r²SCAN+rVV10 predicts that NaSnN (P63mc) (at 600 K) has a lattice thermal conductivity along the a axis of 9.3 W/(m·K), a b-axis lattice thermal conductivity of 9.3 W/(m·K) and a LTC along the c-axis of 2.1 W/(m·K).